We ran DFT-r2SCAN on Zn$_2$Au$_4$La$_3$ (Amm2, #38) and found that its Im ε$_{inter}$ at ħω = 0.5 eV is 89, its Im ε$_{inter}$ at ħω = 0.75 eV is 48, its Im ε$_{inter}$ at ħω = 1 eV is 30, its Im ε$_{inter}$ at ħω = 1.25 eV is 20, its Im ε$_{inter}$ at ħω = 1.5 eV is 23 and its Im ε$_{inter}$ at ħω = 2 eV is 15.

When VTi$_3$N (Pm-3m, #221) is calculated with DFT-r2SCAN, the Im ε$_{inter}$ at ħω = 3 eV is 17 and the Im ε$_{inter}$ at ħω = 5 eV is 5.4.

When Zr4Rh2N (Fd-3m) is calculated with DFT-r2SCAN, the Im ε$_{inter}$ at ħω = 3 eV is 17 and the Im ε$_{inter}$ at ħω = 5 eV is 8.5.

When Ti2NbZn (P4/mmm) is calculated with DFT-r2SCAN, the Im ε$_{inter}$ at ħω = 3 eV is 14 and the Im ε$_{inter}$ at ħω = 5 eV is 9.5.

We ran DFT-r2SCAN on Pt$_2$RhMn (P4/mmm, #123) and found that its Im ε$_{inter}$ at ħω = 3 eV is 17 and its Im ε$_{inter}$ at ħω = 5 eV is 5.2.

We ran DFT-r2SCAN on ZnCu$_2$Mg$_2$ (C2/c, #15) and found that its Im ε$_{inter}$ at ħω = 0.5 eV is 86, its Im ε$_{inter}$ at ħω = 0.75 eV is 53, its Im ε$_{inter}$ at ħω = 1 eV is 45, its Im ε$_{inter}$ at ħω = 1.25 eV is 42, its Im ε$_{inter}$ at ħω = 1.5 eV is 35 and its Im ε$_{inter}$ at ħω = 2 eV is 16.

We ran DFT-r2SCAN on Au$_5$PtMg$_6$ (Immm, #71) and found that its Im ε$_{inter}$ at ħω = 0.5 eV is 32, its Im ε$_{inter}$ at ħω = 0.75 eV is 21, its Im ε$_{inter}$ at ħω = 1 eV is 22, its Im ε$_{inter}$ at ħω = 1.25 eV is 27, its Im ε$_{inter}$ at ħω = 1.5 eV is 32 and its Im ε$_{inter}$ at ħω = 2 eV is 12.

We ran DFT-r2SCAN on Pd$_{20}$Ca$_3$Si$_6$ (Fm-3m, #225) and found that its Im ε$_{inter}$ at ħω = 0.5 eV is 38, its Im ε$_{inter}$ at ħω = 0.75 eV is 30, its Im ε$_{inter}$ at ħω = 1 eV is 35, its Im ε$_{inter}$ at ħω = 1.25 eV is 31, its Im ε$_{inter}$ at ħω = 1.5 eV is 29 and its Im ε$_{inter}$ at ħω = 2 eV is 13.

We ran DFT-r2SCAN on TaCoB4 (P6/mmm) and found that its Im ε$_{inter}$ at ħω = 0.5 eV is 57, its Im ε$_{inter}$ at ħω = 0.75 eV is 50, its Im ε$_{inter}$ at ħω = 1 eV is 43, its Im ε$_{inter}$ at ħω = 1.25 eV is 34, its Im ε$_{inter}$ at ħω = 1.5 eV is 28 and its Im ε$_{inter}$ at ħω = 2 eV is 21.

When Pd$_2$Zr$_3$N (Cmmm, #65) is calculated with DFT-r2SCAN, the Im ε$_{inter}$ at ħω = 0.5 eV is 68, the Im ε$_{inter}$ at ħω = 0.75 eV is 43, the Im ε$_{inter}$ at ħω = 1 eV is 32, the Im ε$_{inter}$ at ħω = 1.25 eV is 26, the Im ε$_{inter}$ at ħω = 1.5 eV is 25 and the Im ε$_{inter}$ at ħω = 2 eV is 16.

When Au$_2$YLaGe$_2$ (P3m1, #156) is calculated with DFT-r2SCAN, the Im ε$_{inter}$ at ħω = 0.5 eV is 8.5, the Im ε$_{inter}$ at ħω = 0.75 eV is 6.9, the Im ε$_{inter}$ at ħω = 1 eV is 12, the Im ε$_{inter}$ at ħω = 1.25 eV is 23, the Im ε$_{inter}$ at ħω = 1.5 eV is 39 and the Im ε$_{inter}$ at ħω = 2 eV is 28.

When ScNiS$_2$ (P3m1, #156) is calculated with DFT-r2SCAN, the Im ε$_{inter}$ at ħω = 3 eV is 6.8 and the Im ε$_{inter}$ at ħω = 5 eV is 4.9.